PBEsol predicts that InAl$_3$Cu$_2$Ag (space group Amm2, No. 38) has a heat of formation of 0.02 eV/atom. r2SCAN predicts that In$_3$Au$_8$Ca (space group R3m, No. 160) has a heat of formation of -0.25 eV/atom. HSE06 predicts that Al$_5$InN$_6$ (space group P31m, No. 157) (remark: doubtful: it includes the strain energy of another functional's geometry) has a heat of formation of -1.27 eV/atom. r2SCAN+rVV10 gives Se$_2$S (space group P1, No. 1) a heat of formation of 0.06 eV/atom. r2SCAN+D4 gives HfCu$_2$I$_6$ (space group P1, No. 1) a heat of formation of -0.67 eV/atom. r2SCAN gives Sr$_3$Li$_4$Si$_2$N$_6$ (space group C2/m, No. 12) a heat of formation of -1.07 eV/atom. r2SCAN+U predicts that AlInNi$_2$O$_5$ (space group C2/m, No. 12) has a heat of formation of -1.99 eV/atom. N12 gives PtZr$_2$SiGe (space group I4/m, No. 87) a heat of formation of -1.12 eV/atom. r2SCAN gives Al$_{11}$Mg$_{17}$Si (space group Cm, No. 8) a heat of formation of -0.01 eV/atom. AM05 predicts that Ni$_4$PtNb (space group F$\bar{4}$3m, No. 216) has a heat of formation of -0.39 eV/atom. PET-MAD-S 1.6 (machine-learned potential) gives CsRbSr2Bi2 (space group P4mm) a heat of formation of -0.90 eV/atom. MACE-MPA-0 (machine-learned potential) gives In$_2$ZnAg$_4$ (space group C2/m, No. 12) a heat of formation of 0.01 eV/atom. r2SCAN predicts that Ir$_5$Os$_4$ (space group I4/mmm, No. 139) has a heat of formation of 0.03 eV/atom. PBEsol predicts that AlLiH$_2$ (space group Cmcm, No. 63) has a heat of formation of -0.08 eV/atom. r2SCAN+U predicts that MnTiO$_4$H$_2$ (space group Fdd2, No. 43) has a heat of formation of -2.14 eV/atom. r2SCAN gives GeSi$_6$C (space group P3m1, No. 156) a heat of formation of 0.29 eV/atom. r2SCAN gives InMg$_3$Sr (space group R3m, No. 160) a heat of formation of -0.18 eV/atom. HSE06 predicts that GaPdTiLi (space group F$\bar{4}$3m, No. 216) (remark: doubtful: it includes the strain energy of another functional's geometry) has a heat of formation of -0.66 eV/atom. r2SCAN predicts that Ga$_4$Au$_3$Sr$_2$Si$_2$ (space group Cmmm, No. 65) has a heat of formation of -0.51 eV/atom. PBEsol gives IrMoSi (space group P$\bar{6}$2m, No. 189) a heat of formation of -0.51 eV/atom. vdW-DF-C09 predicts that VPtHfS$_6$ (space group P312, No. 149) has a heat of formation of -1.11 eV/atom. HSE06 gives triclinic LiAgMgSiSe3Te (space group #1) a heat of formation of -0.78 eV/atom. r2SCAN gives Ga$_4$Co$_2$Fe (space group R$\bar{3}$m, No. 166) a heat of formation of -0.13 eV/atom. PET-OMat-S (machine-learned potential) gives AgPt (space group P$\bar{3}$m1, No. 164) a heat of formation of 0.00 eV/atom.